Calculations on cubic FePdNi4 [#216] with r²SCAN yield a volume of the conventional unit cell of 282.1 Å³, a number of formula units Z of 4 and a volume per atom of 11.76 Å³.

With TM, we obtain for tetragonal YCr2Si2 [#139] a volume of the unit cell of 159.4 Å³, a number of formula units Z of 2 and a volume per atom of 15.94 Å³.

Calculations on PtNiSi2 [Pmc21] with PET-OMat-S (machine-learned potential) yield a cell volume V of 109.6 Å³, a number of atoms in the cell of 8 and a volume per atom of 13.70 Å³.

With GGA-PBE, we obtain for trigonal Cd3SeTe2 [#156] a conventional cell volume (6 atoms) of 204.2 Å³.